Crystal & Space group & Case & Functional & Result \\
\hline
Ca5In2As & I4/mcm & - & r²SCAN & net moment 0.0 μB/atom \\
KB$_{21}$H$_{18}$ & C2 & - & r²SCAN & mean Bader charge (K) 0.90 e; mean Bader charge (B) 0.48 e; mean Bader charge (H) -0.61 e \\
NiCa$_2$As$_2$ & Cmc2$_1$ & - & r²SCAN & states at the Fermi level per eV per atom of its element (Ca 3d) 0.18; states at the Fermi level per eV per atom of its element (Ni 3d) 0.95; states at the Fermi level per eV per atom of its element (As 4s) 0.005; states at the Fermi level per eV per atom of its element (As 4p) 0.43 \\
NdZnB5O10 & P21/c & - & r2SCAN shifted to the HSE06 gap & refractive index at 589 nm (at 11° from a) 1.74; refractive index at 589 nm (along b) 1.76; refractive index at 589 nm (at 52° from c) 1.77 \\
TiLi$_2$Se$_3$ & C2/m & - & r²SCAN & electron mass (at 9° from the normal to the bc plane) 0.98 m_e; electron mass (along b) 1.7 m_e; electron mass (at 9° from c) 1.8 m_e \\
PtLi$_2$O$_2$(101) slab & Immm & - & r²SCAN & surface energy 0.7 J/m2 \\
NiY$_4$Ge$_8$ & Pmm2 & - & r²SCAN & calculated band gap 0.0 eV \\
BeCd$_3$Te$_4$ & I$\bar{4}$2m & for T = 300 K & r2SCAN+rVV10 & lattice thermal conductivity 4.1 W/(m K); isotopically pure lattice thermal conductivity 4.2 W/(m K); lattice thermal conductivity in 100 nm grains 2.0 W/(m K); lattice thermal diffusivity 3.3 mm²/s; isochoric heat capacity 1.26 MJ/(m³ K); heat capacity weighted anharmonic linewidth percent of frequency 1.2 \\
Ni$_4$MoV & Pmmn & superlattice with 2/2 periodicity & GGA-PBEsol & energy of formation -0.2 eV/atom \\
In$_2$Zr$_3$ & R$\bar{3}$m & 2 GPa & AM05 & density of states within about 0.2 eV of the Fermi level 0.991 states/eV per atom \\
Al$_2$GaMnSb$_3$Se & R3m & - & HSE06 & density 4.53 g/cm³; energy above competing phases 26 meV/atom \\
KCsBrI & R3m & [0001] axis strained uniaxially by -1% & SCAN+rVV10 & energy relative to the unstrained cell 0.163 meV/atom; uniaxial stress, positive in tension -0.095 GPa \\